PbSi4Ge5 in #8 by PBEsol -> volume of the conventional unit cell 458.9 Å³, number of formula units Z 2, volume per atom 22.95 Å³
CsCuZrSe3 in #63 by r²SCAN -> cell volume 649.4 Å³, number of atoms in the cell 24
NiIr5 in #38 by r²SCAN -> unit cell volume 165.0 Å³, number of atoms in the cell 12, volume per atom 13.75 Å³
CuSn2 in Pnnm by r²SCAN -> volume of the unit cell (Z = 2) 133.8 Å³, volume per atom 22.30 Å³